Calculated properties

When ZrPd6In (space group P4/mmm) is calculated with DFT-r2SCAN, the average volume per atom is 16.0 Å^3/atom.